First-principles data

MgPb4S3Se2 (R3m) by MACE-MPA-0 (machine-learned potential) → cell volume (hexagonal axes) 1026 Å³, number of formula units Z 3, volume per atom 34.19 Å³
ordered Zr₀.₇₅Ti₀.₂₅N (Imma) by PET-OMAD-S (machine-learned potential) → cell volume 359.7 Å³, number of atoms in the cell 32